Crystal	Symmetry	Theory	Remark	top zone-centre optical mode [cm⁻¹]
rhombohedral cadmium scandium bismuth oxide Cd₂ScBiO₆	R3	PBEsol	without LO-TO splitting	632
cubic Zr₃GeO₈	P4̄3m	r2SCAN	without LO-TO splitting	748